Computed values

1. TlCuO (space group #11): AMSET without the carriers' screening of phonons (r²SCAN's bands fitted to HSE06's, with spin-orbit coupling) mobility of electrons at 900 K by AMSET 6 cm²/(V s), peak power factor with electrons at 900 K by AMSET 9.8 μW/(cm K²), Seebeck coefficient with 10¹⁹ electrons per cm³ at 900 K by AMSET -463 μV/K, peak figure of merit with electrons at 900 K for an assumed lattice 0.61, mobility of electrons at 900 K by AMSET along the second-best axis 7 cm²/(V s), rate at which polar phonons scatter electrons in the pure crystal at 900 K 367.4 per ps